Computed values

CaSb2Te4 [R-3m] by HSE06 -> ε∞ 16.3, refraction index 4.04, birefringence 0.899, sub-gap reflectivity R 0.364, electronic polarizability volume 46.0 Å³ per formula unit